r²SCAN shifted to the HSE06 gap run on bismuth octaborate (space group No. 2) finished: refractive index at 43° from [001] at a wavelength of 589 nm = 1.69, refractive index at 47° from [001] at a wavelength of 589 nm = 1.73, refractive index for 589 nm light polarised at an angle of 12° to the b-axis = 1.79
r2SCAN run on TiPd7 (space group I4/mmm), +1.2% biaxial strain in the (100) plane finished: lowest zone-center optical phonon frequency (negative if imaginary) = 95.14 cm-1
PBEsol run on TaNbMo2 (space group F-43m) finished: resistivity ρ at 300 K = 5.2 μΩ-cm
r²SCAN+rVV10 run on ZnCl6 (space group No. 2) finished: effective mass of electrons at an angle of 19° to the normal of the ab plane = 0.32 m_e, effective mass m_n* for electrons 6° away from [1−10] = 3.2 m_e, effective mass m_n* for electrons 31° away from [11−1] = 10 m_e
HSE06 run on Cs2KCdF6 (space group Fm-3m) finished: maximum magnitude of the atomic-sphere moment μ(F) = 0.26 μ_B, maximum magnitude of the atomic-sphere moment μ(Cd) = 0.23 μ_B
r²SCAN with HSE06 band edges run on gallium arsenide, Se replacing As, growth conditions most conducive to defect formation (remark: further charges may be stable) finished: E_form (E_F at midgap) = 0.38 eV
r2SCAN run on FePtCu (space group Imm2) finished: magnetization M = 1.18 μB/atom
r2SCAN run on Ag3Zn2Al (space group No. 123) finished: V_zz(Zn) = 0.37 ×10²¹ V/m², asymmetry parameter of the electric field gradient at Zn = 0.00, modulus of the zinc nuclear quadrupole coupling e²Qq/h = 1.09 MHz, highest ν_NQR(Zn) = 0.327 MHz, V_zz(Al) = -0.39 ×10²¹ V/m², asymmetry parameter of the electric field gradient at Al = 0.00
r²SCAN+rVV10 run on TlInGe2Cl8 (space group P-1) finished: V_zz(Ge) = -13.1 ×10²¹ V/m², asymmetry parameter of the electric field gradient at Ge = 0.51, modulus of the germanium nuclear quadrupole coupling e²Qq/h = 62.0 MHz, highest ν_NQR(Ge) = 10.1 MHz
r2SCAN run on La8LuSc5Al2O24 (space group P-1) finished: high-frequency dielectric constant ε_∞ (r2SCAN) = 4.55
r2SCAN run on V2Co3Al (space group No. 65) finished: bulk modulus K = 202 GPa
r²SCAN with HSE06 band edges run on ordered BeSn0.5Si0.5As2 (space group No. 82), As vacancy, growth conditions most conducive to defect formation finished: E_form (E_F at midgap) = 2.19 eV
r2SCAN run on IrSbS (space group No. 29) finished: powder SHG coefficient = 17.1 pm/V, largest nonlinear optical coefficient d with fundamental and second harmonic polarised in the same direction = 28.8 pm/V, Miller δ = 0.007 pm/V
r²SCAN+rVV10 run on Ge(100) [Fd-3m] with a Cu3TaS4(100) [P-43m] overlayer, fit 2 finished: shortest nearest-neighbour distance across the interface = 2.41 Å
r²SCAN+DMFT at 600 K with a fixed double counting, paramagnetic run on LiScCr2Si2 (space group No. 99), double counting: fixed, bands: r2scan, kelvin: 600 finished: paramagnetic DMFT band gap = 0.0 eV, DMFT mass enhancement = 1.44, largest persistent on-site moment along one axis in the paramagnetic DMFT solution = 0.50 μ_B, maximum root-mean-square z component of the instantaneous local moment in DMFT = 2.02 μ_B
r²SCAN+rVV10 run on BaCd2SbAs (space group No. 156) finished: absorptive part of the interband relative permittivity at 0.5 eV = 2.2, absorptive part of the interband relative permittivity at 0.75 eV = 2.5, absorptive part of the interband relative permittivity at 1 eV = 2.1, absorptive part of the interband relative permittivity at 1.25 eV = 2.1, absorptive part of the interband relative permittivity at 1.5 eV = 3.1, absorptive part of the interband relative permittivity at 2 eV = 9.2